First-principles data

- Ag2FeGaO4 (space group P-3m1, no. 164): r2SCAN+U Cv (T = 50 K) 33.6 J/(mol K), Cv (T = 100 K) 73.6 J/(mol K), Cv (T = 200 K) 130.4 J/(mol K), Cv (T = 298 K) 160.0 J/(mol K), Cv (T = 600 K) 188.0 J/(mol K), Cv (T = 1000 K) 195.2 J/(mol K)
- HfZrFeSi2 (space group C2/m): r2SCAN meta-GGA energy above the convex hull 21 meV per atom, cohesive energy (E_coh) 5.99 eV per atom, total DOS at the Fermi energy 0.46 per eV per atom, bare electronic specific heat coefficient γ 5.40 mJ/(mol K²), ρ 7.94 g cm⁻³, formation energy per atom including spin-orbit coupling -0.783 eV per atom
- BaNd2ZnO5 (space group I4/mcm, no. 140): r2SCAN meta-GGA Cv (T = 50 K) 43.2 J/(mol K), Cv (T = 100 K) 104.4 J/(mol K), Cv (T = 200 K) 166.5 J/(mol K), Cv (T = 298 K) 191.7 J/(mol K), Cv (T = 600 K) 215.1 J/(mol K), Cv (T = 1000 K) 220.5 J/(mol K)
- rutile VO2, shear strain of +3.38% between the [110] and [001] directions: PBEsol+DMFT Sommerfeld parameter γ 20.883 mJ/(mol K²)
- Sm7Rh3 (space group P63mc, no. 186): r2SCAN meta-GGA total DOS at the Fermi energy 0.90 per eV per atom, bare electronic specific heat coefficient γ 21.1 mJ/(mol K²), ρ 8.36 g cm⁻³, net magnetisation without the 4f contribution 0.43 μB per formula unit
- Rh5PdGa4 (space group P4/mmm, no. 123): r2SCAN meta-GGA energy above the convex hull 35 meV per atom, cohesive energy (E_coh) 4.84 eV per atom, total DOS at the Fermi energy 0.56 per eV per atom, bare electronic specific heat coefficient γ 13.1 mJ/(mol K²), ρ 10.85 g cm⁻³
- Zr6CoGa2H10 (space group P-62c): r2SCAN meta-GGA energy above the convex hull 95 meV per atom, cohesive energy (E_coh) 4.09 eV per atom, total DOS at the Fermi energy 0.16 per eV per atom, bare electronic specific heat coefficient γ 7.2 mJ/(mol K²), ρ 6.31 g cm⁻³
- Y2GaS (space group R-3m, no. 166): r2SCAN meta-GGA energy above the convex hull 67 meV per atom, cohesive energy (E_coh) 4.98 eV per atom, total DOS at the Fermi energy 0.33 per eV per atom, bare electronic specific heat coefficient γ 3.16 mJ/(mol K²), ρ 4.98 g cm⁻³